Computed values

With DFT-HSE06, we obtain for CdHg2S2Se in Cmc21 a unit-cell parameter a of 12.74 Å, a unit-cell edge length b of 7.353 Å, a cell length c of 6.929 Å, a density of 6.721 g/cm³ and an avg. NN distance r_NN of 2.576 Å. Calculations on YAgS2 in P3m1 with DFT-r2SCAN yield a unit-cell parameter a of 4.033 Å, a cell length c of 6.634 Å, a density of 4.637 g/cm³, an avg. NN distance r_NN of 2.568 Å and an average distance d_avg from S to the 4 nearest atoms of 2.661 Å.